DFT results

With r²SCAN+rVV10, we obtain for amorphous Te₅₀S₃₅Ge₁₅ (remark: a learned potential made the glass; the alloy has partly unmixed; this method failed its lab check; its conductivities tend to be low) an Allen–Feldman (AF) thermal conductivity at T = 300 K of 0.143 W/(m·K) and a heat diffusivity at 300 K of 0.118 mm²/s.
Calculations on BaSrBi2O6 [P21] with DFT (r2SCAN) yield an energy above hull (E_hull) of 4 meV/atom, an E_coh per atom of 4.53 eV per atom, a volumetric mass density of 7.63 g/cc and a formation energy per atom including spin-orbit coupling of -1.895 eV per atom.
With DFT (r2SCAN), we obtain for InAg₅ [Amm2] a volume of 18.1 A^3/atom.
Calculations on LaBaS₂ [R3̄m] with r²SCAN+rVV10 yield a volume of 28.3 A^3/atom.
With DFT (r2SCAN), we obtain for GaCsTe₂ [C2/c] a lowest zone-center optical phonon frequency (negative if imaginary) of 16.38 cm-1, an average electronic part of the relative permittivity of 4.863 and a directionally averaged long-wavelength refractive index of 2.205.
Calculations on ordered In₀.₂₅Ga₀.₇₅Te [P3m1] with r²SCAN+rVV10 yield a formation enthalpy of -0.41 eV per atom.
Calculations on AgYTe₂ [P3m1] with r²SCAN+rVV10 yield an electric field gradient V_zz at Ag of -3.23 ×10²¹ V/m², a η of the EFG at Ag of 0.00, an electric field gradient V_zz at Y of 0.86 ×10²¹ V/m² and a η of the EFG at Y of 0.00.
Calculations on FeMn₂Ti₃ [P4/mmm] with DFT (PBEsol) yield a DOS near E_F (about ±0.2 eV) of 0.850 states/eV per atom, a spin polarization near the Fermi level of -31.19 %, a Voigt–Reuss–Hill shear modulus of 78.29 GPa, a Hill Young's modulus E_H of 206.4 GPa, a single-crystal elastic constant C11 of 344.6 GPa and a single-crystal elastic constant C12 of 114.6 GPa.
Calculations on ZnInO₄B [Pnma] with r²SCAN+U, scaled to measurement yield a r²SCAN+U emission energy E_em of Mn²⁺ of 1.80 eV.
With DFT (r2SCAN), we obtain for NbTiAl [Imma] a volumetric mass density of 5.516 g/cc, an average distance from each atom to its closest neighbor of 2.708 angstrom, a cell parameter a of 4.960 angstrom, a cell length b of 5.298 angstrom, a c-axis length of 7.687 angstrom and an average of the 6 shortest interatomic distances from the Ti site of 2.589 angstrom.
With r²SCAN+rVV10, we obtain for the (1 1 2) face of TaInZn₂N₄ [I4̄2m] (remark: may be polar) a γ_surf of 2.14 J m-2.
With DFT (r2SCAN), we obtain for the (101̄0) face of dihafnium nitride [P3̄m1] (film thickness 16.7 Å) a γ_surf of 2.78 J m-2.